Calculated properties

[HSE12] CdGaAlSSe3 in P1, -1% biaxial strain parallel to (001): lowest optical phonon frequency at Γ (imaginary shown as negative) = 67.64 1/cm
[HSE06] Ba2In in I4/mcm: lowest optical phonon frequency at Γ (imaginary shown as negative) = -34.83 1/cm
[r²SCAN] CuAgGeS2Te in Cm, under biaxial strain of +3% in the (010) plane, other dimensions fixed: lowest optical phonon frequency at Γ (imaginary shown as negative) = 40.09 1/cm
[r²SCAN] In3Al2AsSb4 in R3m, under biaxial strain of -1.5% in the (0001) plane, other dimensions fixed: lowest optical phonon frequency at Γ (imaginary shown as negative) = 27.88 1/cm